## Zr6AlGe in C2/m
DFT-r2SCAN results
net magnetic moment: 0.00 μB per atom

## Hf2NiRhCu2Al2 in P-4m2
DFT-r2SCAN results
plasma frequency: 3.84 eV
rms Fermi velocity: 3.94 ×10⁵ m/s
resistivity times mean free path: 13.8 ×10⁻¹⁶ Ω m²
lowest plasma frequency: 3.78 eV
highest plasma frequency: 3.95 eV
resistivity times mean free path along best axis: 13.6 ×10⁻¹⁶ Ω m²

## CuAl3P2Se2 in P-4m2
r2SCAN shifted to the HSE06 gap results
calculated onset above band gap: 0.72 eV
onset of direct absorption at 10 per μm: 3.56 eV
direct absorption at 589 nm: 0.027 per μm
efficiency of an ideal solar cell 0.5 μm thick by direct absorption: 7.5 %

## a-ZnO-In2O3-SnO2 (28.7 mol% SnO2 and 19.8 mol% In2O3, balance ZnO)
r2SCAN+rVV10 results
remark: a learned potential made the glass
harmonic heat capacity (100 K): 0.187 J/(g K)
harmonic heat capacity (150 K): 0.268 J/(g K)
harmonic heat capacity (200 K): 0.329 J/(g K)
harmonic heat capacity (250 K): 0.373 J/(g K)
harmonic heat capacity (300 K): 0.405 J/(g K)
harmonic heat capacity (400 K): 0.444 J/(g K)